Boltzmann equation in the hybrid HSE06 predicts that Pm₂Se₃ [Pnma, orthorhombic] has an off-diagonal share of the lattice thermal conductivity at 300 K in an HSE06 BTE calculation of 9.38 %, a max-to-min anisotropy ratio of the phonon thermal conductivity at 300 K from HSE06 BTE calculations of 1.61, a phonon thermal conductivity κph at 300 K in the direction of poorest heat conduction, calculated with HSE06 of 1.78 W/m-K, an average fractional linewidth Γ/ω at T = 300 K from the HSE06 phonon BTE of 1.29 % and an orientationally averaged κph at T = 300 K from the BTE with HSE06 force constants of 2.15 W/m-K.

Boltzmann equation in the hybrid HSE06 predicts that Cu3PSe3S [Cm] has an off-diagonal share of the lattice thermal conductivity at 300 K in an HSE06 BTE calculation of 6.00 %, a max-to-min anisotropy ratio of the phonon thermal conductivity at 300 K from HSE06 BTE calculations of 1.27, a HSE06-BTE phonon thermal conductivity at 300 K, minimised over all directions of 1.82 W/m-K, an average fractional linewidth Γ/ω at T = 300 K from the HSE06 phonon BTE of 5.10 % and an average lattice thermal conductivity at 300 K (HSE06) of 2.13 W/m-K.

Boltzmann equation in the hybrid HSE06 gives Y₃TaO₇ [C222₁, orthorhombic] an off-diagonal share of the lattice thermal conductivity at 300 K in an HSE06 BTE calculation of 22.43 %, a max-to-min anisotropy ratio of the phonon thermal conductivity at 300 K from HSE06 BTE calculations of 1.47, a phonon thermal conductivity κph at 300 K in the direction of poorest heat conduction, calculated with HSE06 of 2.46 W/m-K, an average fractional linewidth Γ/ω at T = 300 K from the HSE06 phonon BTE of 3.66 % and an orientationally averaged κph at T = 300 K from the BTE with HSE06 force constants of 2.88 W/m-K.

Boltzmann equation in the hybrid HSE06 gives MgNiO₂ [I4₁/amd, tetragonal] an off-diagonal share of the lattice thermal conductivity at 300 K in an HSE06 BTE calculation of 1.39 % and an average fractional linewidth Γ/ω at T = 300 K from the HSE06 phonon BTE of 1.14 %.